Calculated properties

1. cotunnite-type SnCl2 in Pnma: r²SCAN+rVV10 ρ 4.01 g/cm³, decomposition energy ΔE_d (compound minus competing phases) -232 meV/atom, atomization energy per atom 3.25 eV/atom; vs measured: density = 3.95 g/cm³ (orthorhombic, 298 K), cohesive energy = 870.6 kJ/mol (atomisation enthalpy at 298 K)
2. MnP-type molybdenum monoarsenide: DFT-r2SCAN ρ 8.72 g/cm³, decomposition energy ΔE_d (compound minus competing phases) 44 meV/atom, atomization energy per atom 4.52 eV/atom, density of states at the Fermi level 0.51 per eV per atom
3. barium tellurite (BaTeO3) in No. 198: DFT-PBE ρ 4.94 g/cm³, decomposition energy ΔE_d (compound minus competing phases) 22 meV/atom, atomization energy per atom 4.64 eV/atom
4. ScClF2 in No. 123: DFT-r2SCAN ρ 2.44 g/cm³, decomposition energy ΔE_d (compound minus competing phases) 28 meV/atom, atomization energy per atom 5.40 eV/atom
5. Li2ZnGe3 in No. 186: DFT-PBE ρ 4.63 g/cm³, decomposition energy ΔE_d (compound minus competing phases) 18 meV/atom, atomization energy per atom 2.80 eV/atom, density of states at the Fermi level 0.184 per eV per atom
6. Hg3HfSe2F6 in No. 164: r²SCAN+D4 ρ 7.03 g/cm³, decomposition energy ΔE_d (compound minus competing phases) 103 meV/atom
7. Cs2CrSnCl6 in I4/mmm: r²SCAN+rVV10 ρ 3.71 g/cm³, decomposition energy ΔE_d (compound minus competing phases) 52 meV/atom, atomization energy per atom 3.45 eV/atom, density of states at the Fermi level 0.15 per eV per atom
8. NaPaF6 in No. 225: DFT-r2SCAN ρ 3.65 g/cm³, atomization energy per atom 5.40 eV/atom